{"compound": "tetragonal Zr8CuAg3", "space_group": "P4/mmm", "method": "r2SCAN", "density of states at the Fermi level [per eV per atom]": 0.56}